orthorhombic Ca₂GaSi₃ [Imm2, No. 44] / r²SCAN, harmonic / lowest optical phonon at Γ (negative if imaginary) by r2SCAN: 69 cm⁻¹ / highest phonon at Γ without the LO shift by r2SCAN: 447 cm⁻¹ / lowest phonon among the waves that double the cell (negative if imaginary) by r2SCAN: 47 cm⁻¹ / most imaginary phonon (negative, or 0 if there is none) by r2SCAN: 0 cm⁻¹ / top of the phonon spectrum by r2SCAN: 448 cm⁻¹ / mean phonon frequency by r2SCAN: 211 cm⁻¹